DFT results

| formula | space group | functional | remark | result |
|---|---|---|---|---|
| Zn₂MgSSe₂ | P3m1 | BEEF-vdW | - | cell volume V 116.3 Å³; number of formula units Z 1; volume per atom 19.39 Å³ |
| ZnMg₃₁O₃₂ | Pm-3m | r²SCAN0 | - | cell volume V (Z = 1) 583.0 Å³ |
| Ga₂BaTe₄ | P422 | r²SCAN+rVV10 | - | cell volume V (Z = 4) 975.0 Å³ |
| HfTe₂O₆ | P2₁/c | r²SCAN+rVV10 | - | cell volume V (Z = 2) 322.6 Å³ |
| Rb2Na2In2O3 | P-1 | optB86b-vdW | - | cell volume V (9 atoms) 206.0 Å³ |
| rock-salt GaTe | Fm-3m | optB88-vdW | - | cell volume V (8 atoms) 209.1 Å³; volume per atom 26.13 Å³ |
| Fe₂YBSi | I4mm | GGA-PBEsol | doubtful: it relaxed to a cell whose proportions differ from the given one's by over 8% | cell volume V (10 atoms) 128.4 Å³ |
| AuAsTe | P21/c | GGA-PBEsol | - | cell volume V 307.7 Å³; number of formula units Z 4; volume per atom 25.64 Å³ |
| Hf₅ScN₄ | C2/m | r²SCAN | - | cell volume V 277.2 Å³; number of atoms in the cell 20 |
| In₃PAsSb | Cm | DFT-LDA | - | cell volume V 687.8 Å³; number of atoms in the cell 24; volume per atom 28.66 Å³ |
| HfMgAs₂ | R3m | GGA-PBEsol | - | cell volume V (hexagonal axes) 244.5 Å³; number of atoms in the cell 12; volume per atom 20.38 Å³ |
| MoNbSi | P3m1 | GGA-PBE | - | cell volume V (3 atoms) 50.23 Å³; volume per atom 16.74 Å³ |